Calculations on ScCuCsBr₆ (P1, no. 1) with r²SCAN+rVV10 yield an energy above hull (E_hull) of 58 meV per atom, an E_coh of 3.45 eV/atom and a density of 4.27 g/cm3.
Calculations on IrAlLi₂O₄ (P2/m, no. 10) (biaxial ε∥ = +1%, (100) plane) with r²SCAN+SOC yield an average volume per atom of 9 Å³/atom.
Calculations on ZrPbBa₂O₆ (Fm3̄m, no. 225) with r²SCAN shifted to the HSE06 gap yield a static refractive index n(0) of 2.07, an ε∞ of 4.30, a n(589 nm) of 2.13, a reciprocal dispersive power of 28, an E_onset (direct absorption, α = 1/μm) of 4.65 eV and a theoretical energy difference ΔE (absorption onset minus band gap) of 0.81 eV.
Calculations on Al₂Co₇Fe₂B₈ (I4̄m2, no. 119) with r2SCAN yield a net magnetic moment μ of 0.3 μB per atom.
With rev-vdW-DF2, we obtain for Y3C (Immm) an interlayer sliding barrier of 13.82 meV/Å² and an interlayer sliding barrier (at the harder gap if there are two) of 13.82 meV/Å².
With r2SCAN, we obtain for TiNbAuAl (Pmmm) a net magnetic moment μ of 0.0 μB per atom.
Calculations on WNaBr₆ (C2/c, no. 15) with r²SCAN+U+rVV10 yield a conduction-band density-of-states effective mass of 2.2 m₀, a CB effective density of states at 300 K of 8e+19 cm⁻³, a gap to the next-higher conduction band in the same spin channel of 0.18 eV, an effective mass of a hole (m*h) of 3.5 m₀, a valence band DOS mass of 4.5 m₀ and a VB effective density of states at 300 K of 2.4e+20 cm⁻³.
With HSE12s, we obtain for Ru₂Ni₃Co₃ (Pmmm, no. 47) a net magnetic moment μ of 1.6 μB per atom.